Simulation summary

[DFT-r2SCAN] Ga₂Cu₃Pt₃ [#47]: plasma frequency = 4.92 eV, √⟨v_F²⟩ = 7.47 ×10⁵ m/s, ρ_0λ product = 16.6 ×10⁻¹⁶ Ω m², ħω_p,min = 3.96 eV, maximum Drude plasma frequency = 5.48 eV, ρλ along the most favorable axis = 14.8 ×10⁻¹⁶ Ω m²